DFT results

NaRuBr6 (P4_2/m) by r2SCAN+rVV10 shifted to the HSE06 gap → refractive index at 589 nm (across c) 1.51, refractive index at 589 nm (along c) 1.35
Na2AmAtO6 (R-3) by r2SCAN shifted to the HSE06 gap → refractive index at 589 nm (across c) 3.46, refractive index at 589 nm (along c) 4.06
Pt3C (P6_322) by DFT (PBEsol) (remark: doubtful: two programs disagree under PBEsol) → refractive index at 589 nm 3.068, extinction coefficient at 589 nm 2.779, refractive index at 193 nm 2.052
C6H4AgNO2 (P2_1/c) by r2SCAN+rVV10 shifted to the HSE06 gap → refractive index at 589 nm (at 16° from a) 1.69, refractive index at 589 nm (along b) 2.00, refractive index at 589 nm (at 17° from c) 2.05
Ag3BrCl2 (Cc) by r2SCAN+rVV10 shifted to the HSE06 gap → refractive index at 589 nm (at 5° from c) 2.19, refractive index at 589 nm (along b) 2.22, refractive index at 589 nm (nearly perpendicular to the bc plane) 2.22
C2H7N3S (P2_1/c) by r2SCAN+rVV10 shifted to the HSE06 gap → refractive index at 589 nm (at 64° from c) 1.65, refractive index at 589 nm (along b) 1.86, refractive index at 589 nm (at 26° from a) 1.91
MnAu5 (Pmmn), NSP calculation by r2SCAN meta-GGA (remark: doubtful: two programs disagree under PBEsol) → refractive index at 589 nm 3.099, refractive index at 193 nm 1.368
NaSrVS4 (P21/m) by r2SCAN shifted to the HSE06 gap → refractive index at 589 nm (at 18° from a) 2.68, refractive index at 589 nm (along b) 2.77, refractive index at 589 nm (at 37° from c) 2.82
SmSeCl (Pmmn) by r2SCAN+rVV10 shifted to the HSE06 gap → refractive index at 589 nm (along a) 2.28, refractive index at 589 nm (along b) 2.51, refractive index at 589 nm (along c) 2.16